{"formula": "Pb4SSe2Sn4Te5", "sg": "#12", "xc": "PET-OMAD-S (machine-learned potential)", "cell volume V [Å³]": 963.4, "number of atoms in the cell": 32, "volume per atom [Å³]": 30.11}
{"formula": "BrCs2F6Fe", "sg": "#139", "xc": "LDA+U", "volume of the conventional unit cell [Å³]": 365.1, "number of formula units Z": 2}
{"formula": "TaTi2W3", "sg": "P4/mmm", "xc": "SCAN", "unit cell volume (Z = 1) [Å³]": 95.13, "volume per atom [Å³]": 15.85}
{"formula": "AlLaO3", "sg": "#15", "xc": "PBEsol", "unit cell volume [Å³]": 568.7, "number of atoms in the cell": 40}
{"formula": "BaCuScSeS2", "sg": "Cmcm", "xc": "r2SCAN", "unit cell volume (Z = 4) [Å³]": 542.9}
{"formula": "alpha-SSn", "sg": "#62", "xc": "LDA", "unit cell volume (8 atoms) [Å³]": 184.4, "volume per atom [Å³]": 23.05}
{"formula": "SrAg2PbGe", "sg": "C2", "xc": "HSE06", "conventional cell volume [Å³]": 246.8, "number of atoms in the cell": 10}
{"formula": "AlLi2MoO4", "sg": "#13", "xc": "HSE06", "unit-cell volume [Å³]": 134.7, "number of atoms in the cell": 16, "volume per atom [Å³]": 8.420}